Calculated properties

Compound & Symmetry & System & expt. & Method & Calculated bandgap energy [eV] \\
\hline
orthorhombic SiSe2 & Ibam & - & SiSe2 (phase not stated): band gap 2.4 eV & hybrid DFT (HSE06) & 2.63 \\
Nb3Ta2Mo4 & No. 164 & - & - & MS-PBEl & 0.00 \\
Ag2In2SeS3 & No. 5 & under biaxial strain of +1.5% in the (001) plane, other dimensions fixed & - & TASK & 1.46 \\
K2CdTe2 & No. 72 & - & - & hybrid DFT (HSE06) & 2.74 \\
pre-perovskite PbTiO3 & I4/m & - & - & hybrid DFT (HSE06) & 3.51 \\
Rb2K2AgAuP2 & No. 6 & biaxially strained by -1.5% in the (010) plane & - & hybrid DFT (HSE06) & 1.69 \\
Cs8Li4Ga3AlAs8 & No. 5 & - & - & HSE06+D3 & 1.51 \\
ScMgPt4Ga2 & P4/mmm & - & - & DFT (r2SCAN) & 0.00 \\